crystal  space group  functional  remark  result
wurtzite magnesium selenide  P6$_3$mc  DFT (PBEsol)  -  cell volume V 104.6 Å³; number of formula units Z 2
Al$_2$Zn$_3$Ag$_4$  P$\bar{1}$  r2SCAN+rVV10  -  cell volume V (Z = 1) 139.2 Å³
TeSe$_2$O$_6$  P2$_1$/c  DFT (PBEsol)  -  cell volume V 297.1 Å³; number of formula units Z 2
Ta3Nb2C5  R-3m  DFT (PBEsol)  -  cell volume V (hexagonal axes) 329.4 Å³; number of formula units Z 3; volume per atom 10.98 Å³
cubic BAs  F-43m  GFN1-xTB (tight binding)  -  cell volume V 104.5 Å³; number of atoms in the cell 8
Sn$_3$In$_7$  C2/m  SevenNet-0 (machine-learned potential)  doubtful: it relaxed to a cell whose proportions differ from the given one's by over 8%  cell volume V (20 atoms) 554.4 Å³
Bi$_4$Y$_2$Mg$_3$  P$\bar{4}$3m  DFT (PBE)  -  cell volume V (Z = 1) 340.3 Å³; volume per atom 37.81 Å³
CuMnC$_2$O$_6$  P2/c  r2SCAN+U  -  cell volume V 394.4 Å³; number of atoms in the cell 40
Be$_4$CdTe$_5$  I$\bar{4}$  r2SCAN meta-GGA  -  cell volume V (20 atoms) 496.0 Å³
CsCoMoCl6  F-43m  r2SCAN+U  -  cell volume V 983.2 Å³; number of atoms in the cell 36; volume per atom 27.31 Å³
manganic chloride  R$\bar{3}$  HSE06 hybrid DFT  -  cell volume V (hexagonal axes) 541.7 Å³; number of formula units Z 6; volume per atom 22.57 Å³
Y$_3$LaCa$_3$O$_9$  R3  DFT (PBEsol)  -  cell volume V (hexagonal axes, Z = 3) 735.2 Å³; volume per atom 15.32 Å³